DFT results

At the DFT-r2SCAN level, RuTa5W4 (P4/mmm) shows an E_above_hull of 13 meV per atom, a cohesion energy of 7.99 eV atom⁻¹, a DOS at EF of 0.47 per eV per atom, a bare electronic specific heat coefficient γ of 11.1 mJ/(mol K²), a density of 17.43 g cm⁻³ and an energy of formation including the spin-orbit interaction of -0.200 eV atom⁻¹.

According to DFT-r2SCAN, Al3Pd2Y2 (C2/m) has an E_above_hull of 40 meV per atom, a cohesion energy of 4.72 eV atom⁻¹, a DOS at EF of 0.57 per eV per atom, a bare electronic specific heat coefficient γ of 9.45 mJ/(mol K²) and a density of 5.76 g cm⁻³.

At the a learned potential, harmonic, on a structure that the potential relaxed and DFT didn't level, CNY4 (C2/m) shows a first phononic band gap edge ratio from a machine-learned interatomic potential (upper/lower, 1 when there is no gap) of 1.41, a ZPE (MLIP) of 43.5 meV per atom and a MLIP vibrational entropy S_vib at 298 K of 162.0 J/(mol K).

According to PBEsol+DMFT, Co2MgTa (P4/mmm) ((001) in-plane biaxial strain of -0.8%) has a Sommerfeld coefficient γ of 13.628 mJ/(mol K²).